DFT results

* ZrGa4 (I4/mmm), no spin: PBE shear modulus 42 GPa, Young's modulus 107 GPa
* O4RbScTi (P21/m): r²SCAN+rVV10 shear modulus 39 GPa, Young's modulus 102 GPa
* dolomite calcium magnesium carbonate: r2SCAN shear modulus 48 GPa, Young's modulus 123 GPa; vs lab value: shear modulus 45.7 GPa (dolomite, single crystal, 298 K, isotropic average), Young's modulus 116.6 GPa (dolomite)
* α-BiLi, spin-unpolarized: r2SCAN shear modulus 11 GPa, Young's modulus 29 GPa
* BMo3 (Cmcm): r2SCAN shear modulus 156 GPa, Young's modulus 398 GPa
* MoSi2-type Ti2Zn (I4/mmm): PBE shear modulus 48 GPa, Young's modulus 125 GPa
* Cs3GaCl6 (F-43m): r2SCAN shear modulus 7 GPa, Young's modulus 19 GPa
* B2 RhZn: r2SCAN shear modulus 84 GPa, Young's modulus 220 GPa